DFT results

Within r²SCAN+rVV10, C2H9N4O5P (P-1, triclinic) is found to have an effective mass of holes in the c direction of 2.8 m_0 and a hole effective mass at 15° from the normal to the bc plane of 22 m_0.

Within r2SCAN, ZnMnPa2O8 (C2, monoclinic) is found to have a hole effective mass at 12° from the c* axis of 3.1 m_0, a mh* along b of 5.8 m_0 and a hole effective mass mh* at 12° from [100] of 8.9 m_0.

Within r2SCAN, Dy3NiAlS7 (P63, hexagonal) is found to have a basal-plane hole effective mass of 1.9 m_0 and an effective mass of holes in the c direction of 3.7 m_0.

Y3BeCrS7 (P63) was studied in r2SCAN, where its basal-plane hole effective mass equals 1.3 m_0 and its effective mass of holes in the c direction equals 0.73 m_0.

Within r²SCAN+rVV10, C12H14N4O5 (P-1, triclinic) is found to have a m*h (9° off [01−1]) of 4.4 m_0 and a hole effective mass mh* at 8° from [100] of 15 m_0.

BiGaO3 (Pmc21, orthorhombic) was studied in r2SCAN, where its effective mass of holes in the c direction equals 1.2 m_0, its mh* (∥ a) equals 1.4 m_0 and its mh* along b equals 1.8 m_0.

Mg2ScO2(BO3) (Pbam, orthorhombic) was studied in r2SCAN, where its mh* (∥ a) equals 1.5 m_0, its effective mass of holes in the c direction equals 5.2 m_0 and its mh* along b equals 18 m_0.

ordered K2AgAs0.5P0.5 (Amm2, orthorhombic) was studied in r²SCAN+rVV10, where its mh* (∥ a) equals 2.4 m_0, its effective mass of holes in the c direction equals 2.7 m_0 and its mh* along b equals 4.6 m_0.

C17H13N (C2/c, monoclinic) was studied in r²SCAN+rVV10, where its mh at 4° to [001] equals 16 m_0 and its mh* along b equals 21 m_0.

AgUBr6 (C2, monoclinic) was studied in r²SCAN+rVV10, where its m*h (7° off [10−1]) equals 4.6 m_0, its m*h (8° off [101]) equals 15 m_0 and its mh* along b equals 42 m_0.

Within r²SCAN+rVV10, C6H8KN5O2 (C2/c, monoclinic) is found to have an effective mass of holes in the c direction of 7.8 m_0 and a mh* along b of 22 m_0.

Within r2SCAN, HgTiTeO6 (P-31c, trigonal) is found to have a basal-plane hole effective mass of 1.3 m_0 and an effective mass of holes in the c direction of 0.93 m_0.

Within r²SCAN+rVV10, KNaCdTe2 (I-4m2) is found to have a basal-plane hole effective mass of 3.4 m_0 and an effective mass of holes in the c direction of 0.21 m_0.

Within r²SCAN+rVV10, Sr2Sb (P4/nmm) is found to have a basal-plane hole effective mass of 0.85 m_0 and an effective mass of holes in the c direction of 0.72 m_0.

C3H3CsN2O3S (P21/c, monoclinic) was studied in r²SCAN+rVV10, where its mh* along b equals 35 m_0.

Ag2GeS3 (P21/c, monoclinic) was studied in r2SCAN, where its hole effective mass at 12° from the c* axis equals 1.6 m_0, its hole effective mass mh* at 12° from [100] equals 2.3 m_0 and its mh* along b equals 2.6 m_0.

Within r²SCAN+rVV10, GaSi2HS (R3m) is found to have a basal-plane hole effective mass of 0.32 m_0.

Within r²SCAN+U+rVV10, KAgFe2Cl8 (P-3m1, trigonal) is found to have a basal-plane hole effective mass of 4.0 m_0.

K2MgHfS4 (P2/m) was studied in r2SCAN, where its mh* along b equals 0.58 m_0, its hole effective mass mh* at 5° from [100] equals 1.7 m_0 and its hole effective mass at 5° from the c* axis equals 6.6 m_0.

K2Pu2ZrSe6 (C2/m, monoclinic) was studied in r²SCAN+rVV10, where its mh* (∥ a) equals 0.28 m_0, its mh* along b equals 0.85 m_0 and its effective hole mass along the ab-plane normal equals 16 m_0.

Within r²SCAN+U, Li6Mn5O10 (Cm, monoclinic) is found to have an effective mass of holes in the c direction of 5.6 m_0.

Within r²SCAN+rVV10, Cd3AsIBr2 (Pm, monoclinic) is found to have a mh* along b of 0.15 m_0, a mh at 11° to [001] of 2.2 m_0 and a hole effective mass at 11° from the normal to the bc plane of 4.0 m_0.

Mg2MnAsO6 (P1, triclinic) was studied in r²SCAN+U, where its effective mass of holes at 10° to the ac-plane normal equals 4.7 m_0, its m*h (10° off [101]) equals 34 m_0 and its m*h (16° off [10−1]) equals 44 m_0.

Within r2SCAN, wurtzite-stannite Cu2ZnSiSe4 is found to have a mh* (∥ a) of 0.33 m_0, an effective mass of holes in the c direction of 1.7 m_0 and a mh* along b of 2.2 m_0.

Ag2CuZnF6 (P21/c, monoclinic) was studied in r2SCAN, where its effective hole mass along the ab-plane normal equals 2.0 m_0, its mh* (∥ a) equals 10 m_0 and its mh* along b equals 11 m_0.

Pb4Sn2Sb2O13 (Imm2, orthorhombic) was studied in r2SCAN, where its mh* (∥ a) equals 2.4 m_0, its effective mass of holes in the c direction equals 4.7 m_0 and its mh* along b equals 6.4 m_0.

Within r²SCAN+rVV10, SrSn2S4 (Pnma, orthorhombic) is found to have a mh* (∥ a) of 1.2 m_0, a mh* along b of 2.5 m_0 and an effective mass of holes in the c direction of 2.7 m_0.

Within r²SCAN+rVV10, Na2LiBr3 (Immm) is found to have a mh* (∥ a) of 1.4 m_0, a mh* along b of 2.2 m_0 and an effective mass of holes in the c direction of 4.1 m_0.

Rb3UTe4 (P2/c, monoclinic) was studied in r²SCAN+rVV10, where its hole effective mass at 8° from the normal to the bc plane equals 8.9 m_0, its mh* along b equals 9.0 m_0 and its mh at 8° to [001] equals 13 m_0.

Within r²SCAN+rVV10, RbPuTe4 (P4/nbm) is found to have a basal-plane hole effective mass of 3.9 m_0.

Within r²SCAN+rVV10, AgCuIn2Te4 (I-42m) is found to have a basal-plane hole effective mass of 0.48 m_0 and an effective mass of holes in the c direction of 0.48 m_0.

CaMg6ZnO8 (P4/mmm, tetragonal) was studied in r2SCAN, where its basal-plane hole effective mass equals 0.62 m_0.